Computed values

At the rVV10 level, C₄H₉NO₂Se in #2 shows a harmonic average of the effective mass of holes over crystal directions of 2.421 m_0.
According to DFT-r2SCAN, Mg₅BaP₄ in #164 has a V/N of 22.2 Å³/atom.
At the DFT-r2SCAN level, CrAg₂O₄ in #70 shows a C44 of 3.0 GPa, a C55 of 20.5 GPa and a C66 of 6.6 GPa.
At the DFT-HSE06 level, Cs2Na2HgSb2 in R-3m (on the lattice of Cs2Na2HgAs2) shows a min. optical phonon freq. at Γ (imag. as negative) of 25.65 cm-1.
At the r2SCAN+rVV10 level, ReTlOCl₄ in #12 shows an E above hull of 13 meV/atom, a cohesive energy of 3.85 eV per atom, a density of 5.75 g/cm3 and a formation enthalpy with spin-orbit coupling of -1.182 eV per atom.
According to DFT-r2SCAN, Y2NbPt3Si4 in P-4m2 has a (ρλ)_max (worst transport axis) of 171 ×10⁻¹⁶ Ω m².
At the r2SCAN shifted to the HSE06 gap level, Na2MnHfS4 in P2/m shows a calculated absorption threshold measured from the band-gap energy of 0.89 eV, an E_onset (direct absorption, α = 10/μm) of 2.76 eV, an α_direct at λ = 589 nm of 0.051 per μm and a theoretical maximum power conversion efficiency of a 0.5 μm thick solar cell from direct absorption of 11.2 %.
According to DFT-r2SCAN, aragonite-type LaBO₃ has a bulk modulus B0 of 113 GPa.
According to r2SCAN with hybrid band edges, the 4H-SiC–amorphous Al₀.₆Hf₀.₄O₁.₄₆N₀.₁₆ interface (remark: a learned potential made the glass) has a hole barrier height of 2.054 eV.
At the r2SCAN+rVV10 level, PuPa₂K₃Se₆ in #12 shows a largest magnetic moment from the spin density integrated over an atomic sphere of 5.16 μB.
According to DFT-r2SCAN, InRh₂Y₂(011) surface in #71 (Y-terminated, with Rh beneath) has a workfunction of 3.25 eV.
At the DSH level, TiIrP in F-43m shows a calculated direct band gap of 1.662 eV.
At the r2SCAN+SOC level, CuPd₂Ni₈ in #2 shows a spin magnetization of 0.60 T.
At the DFT-HSE06 level, an As-on-Al substitution (As_Al) in O₀.₆Al₀.₄ glass (mean value for the sites sampled) (remark: this method failed its lab check; a learned potential made the glass) shows a (2+/0) charge transition level above the VBM of 2.17 eV and a (2+/0) charge transition level below the CBM of 3.29 eV.
According to r2SCAN+U, Fe₃Ba₃O₈ in #38 has a volume magnetization μ0M of 0.23 T and a spin polarization ratio at the Fermi level of 100 %.
At the DFT-r2SCAN level, Al₂GaRh₃ in #123 shows a main component Vzz of the EFG tensor at Ga of -0.86 ×10²¹ V/m², an electric field gradient asymmetry η at the gallium nucleus of 0.00, an absolute value of the nuclear quadrupole coupling constant of gallium of 3.56 MHz, a highest pure quadrupole resonance frequency of gallium of 1.78 MHz, a main component Vzz of the EFG tensor at Al of 0.15 ×10²¹ V/m² and an electric field gradient asymmetry η at the aluminum nucleus of 0.00.